Simulation summary

[HSE06 hybrid DFT] Rb₂PdCl₃I (Amm2): enthalpy of formation = -1.46 eV per atom
[r2SCAN meta-GGA] Ba3InAlSn2 (Imm2): enthalpy of formation = -0.69 eV per atom
[r2SCAN+rVV10] AgCdVO₄ (Pnma): enthalpy of formation = -1.79 eV per atom
[RPA@r2SCAN] A15 Cr₃Ir: enthalpy of formation = -0.07 eV per atom
[r2SCAN+rVV10] HfSbPS₆ (P-1): enthalpy of formation = -0.75 eV per atom
[MS-B86bl] BaRhO3 (P63/mmc) (remark: doubtful: it includes the strain energy of another functional's geometry): enthalpy of formation = -1.59 eV per atom
[PET-OMAD-S (machine-learned potential)] Mo₂CuAl₅ (P4/mmm): enthalpy of formation = -0.25 eV per atom
[r2SCAN meta-GGA] TaPt₂ (Cmcm): enthalpy of formation = -0.82 eV per atom